{"compound": "Li2 Si1 Sn1 Te4", "space_group": "I4̄2m", "method": "r2SCAN", "unit cell volume [Å³]": 467.4, "number of formula units Z": 2}
{"compound": "GaAlB2N4", "space_group": "Cm", "method": "SevenNet-0 (machine-learned potential)", "volume of the unit cell [Å³]": 134.5, "number of formula units Z": 2, "volume per atom [Å³]": 8.404}